formula; space group; theory; result
C28H24O4; P-1, no. 2; HSE06; "calculated least direct gap 3.11 eV; calculated band gap with spin-orbit coupling 3.08 eV"
Rh2SrO6; P-31m, no. 162; HSE06; calculated least direct gap 1.13 eV
Hg3AsI3; Pm, no. 6; HSE06; "calculated least direct gap 1.06 eV; calculated band gap with spin-orbit coupling 0.95 eV; calculated least direct gap with spin-orbit coupling 0.95 eV"
MnZn4OS4; Cm, no. 8; r²SCAN; calculated least direct gap 1.77 eV
AlIn3O6; R-3, no. 148; GW (G0W0 from r2SCAN); "calculated least direct gap 3.97 eV; quasiparticle weight at valence top 0.77; quasiparticle weight at conduction bottom 0.84; calculated band gap with spin-orbit coupling 3.82 eV; calculated least direct gap with spin-orbit coupling 3.96 eV"
La2SeS2; Cmc21; HSE06; "calculated least direct gap 1.68 eV; calculated band gap with spin-orbit coupling 1.30 eV"
Pd2AgF11; Ibam, no. 72; HSE06; "calculated least direct gap 0.99 eV; calculated band gap with spin-orbit coupling 0.96 eV; calculated least direct gap with spin-orbit coupling 0.96 eV"
PuRb2Te3; C2/m, no. 12; r2SCAN+rVV10; calculated least direct gap 0.36 eV